First-principles data

Nb2TiVO8 in Cmmm was studied in PET-OMat-S (machine-learned potential), where its cell volume V (24 atoms) equals 278.1 Å³ and its volume per atom equals 11.59 Å³. Within HSE06, Na$_{4}$Li(SO$_{4}$)$_{2}$F in I$\bar{4}$, tetragonal is found to have a cell volume of 407.4 Å³ and a number of atoms in the cell of 32. GeWO$_{4}$ in P2$_{1}$/c, monoclinic was studied in r2SCAN, where its cell volume (Z = 4) equals 325.0 Å³. Within PBE, YCo4C in P6/mmm is found to have a unit cell volume (12 atoms) of 144.6 Å³. WTa$_{2}$CN$_{2}$ in Pm was studied in PBE, where its unit-cell volume (6 atoms) equals 68.70 Å³. Ag$_{3}$Cu$_{3}$Al$_{2}$ in R$\bar{3}$m, rhombohedral was studied in PBEsol, where its conventional cell volume (hexagonal axes, 24 atoms) equals 339.8 Å³. Within SevenNet-l3i5 (machine-learned potential), Ga3NAs2 in P3m1 is found to have a unit cell volume of 116.2 Å³, a number of atoms in the cell of 6 and a volume per atom of 19.37 Å³. TiWO5 in Pmn21 was studied in PBE, where its unit cell volume (14 atoms) equals 189.5 Å³. HgGaSbTe in R3m, rhombohedral was studied in PBEsol, where its unit cell volume (hexagonal axes) equals 375.8 Å³ and its number of formula units Z equals 3. Within r²SCAN+rVV10, HfSnMoTe6 in P-1 is found to have a volume of the unit cell of 1068 Å³, a number of atoms in the cell of 36 and a volume per atom of 29.68 Å³. Rb$_{3}$KC$_{4}$O$_{4}$ in Amm2, orthorhombic was studied in r2SCAN, where its unit cell volume equals 432.1 Å³ and its number of formula units Z equals 2. Within r2SCAN, BaFe$_{2}$TeO$_{6}$ in Cmc2$_{1}$, orthorhombic is found to have a unit-cell volume (Z = 4) of 528.4 Å³. Li$_{4}$SnPbS$_{4}$Se$_{2}$ in Cm, monoclinic was studied in r2SCAN, where its cell volume V (Z = 2) equals 570.1 Å³. Within PBEsol+U, RbNiO$_{6}$I in P312, trigonal is found to have a unit cell volume of 134.8 Å³ and a number of formula units Z of 1. Sr$_{2}$CdSb$_{2}$ in Cmc2$_{1}$, orthorhombic was studied in AM05, where its unit cell volume (Z = 4) equals 661.0 Å³. Sn2PbSiGe4 in Pm was studied in PBEsol, where its unit cell volume (8 atoms) equals 218.2 Å³. Sr$_{2}$Mg$_{3}$In$_{2}$ in C2/m, monoclinic was studied in r2SCAN, where its volume of the unit cell (14 atoms) equals 416.2 Å³. Within r2SCAN, AlGa$_{4}$NAs$_{4}$ in R3m, rhombohedral is found to have a cell volume (hexagonal axes) of 604.6 Å³ and a number of formula units Z of 3. InGa$_{2}$AlSb$_{4}$ in Amm2, orthorhombic was studied in r2SCAN, where its unit cell volume equals 488.6 Å³ and its number of formula units Z equals 2. Be$_{4}$CoAl in F$\bar{4}$3m, cubic was studied in PET-OMat-S (machine-learned potential), where its unit cell volume equals 212.4 Å³, its number of formula units Z equals 4 and its volume per atom equals 8.851 Å³. Within PET-OMat-S (machine-learned potential), Ga$_{2}$Al$_{5}$As$_{2}$Sb$_{5}$ in R3m, rhombohedral is found to have a volume of the unit cell (hexagonal axes, Z = 3) of 1184 Å³ and a volume per atom of 28.20 Å³. Mg$_{3}$Cd$_{2}$HgS$_{6}$ in P3m1, trigonal was studied in PET-MAD-S 1.6 (machine-learned potential), where its unit-cell volume equals 290.0 Å³ and its number of formula units Z equals 1. Within r2SCAN, YNiC$_{2}$ in Amm2, orthorhombic is found to have a unit cell volume of 96.97 Å³ and a number of formula units Z of 2. Cs2CePmSe4 in P2/m was studied in r²SCAN+rVV10, where its cell volume equals 274.5 Å³ and its number of formula units Z equals 1.